Simulation summary

formula & symmetry & case & theory & result \\
\hline
Ni-Rh-Pt compound Ni4Rh4Pt & I4/mmm & - & r2SCAN meta-GGA & resistivity–mean free path product along the worst axis 10.0 ×10⁻¹⁶ Ω m²; spin polarization of the current 46 % \\
SrLa3Se4 & Cmmm & - & r2SCAN+rVV10 & main component Vzz of the EFG tensor at Sr 0.20 ×10²¹ V/m²; asymmetry parameter of the electric field gradient at Sr 0.09; magnitude of the Sr quadrupole coupling constant 1.50 MHz; max. NQR freq. (Sr) 0.251 MHz \\
SiGe & Imm2 & -1.6% biaxial strain in the (001) plane & r2SCAN meta-GGA & lowest optical-branch frequency at the BZ center (negative for an imaginary mode) 106.2 cm^-1 \\
NaNbO2F2 & P21/c & - & r2SCAN meta-GGA & hole effective mass along c 4.3 m_e; hole effective mass along b 5.2 m_e \\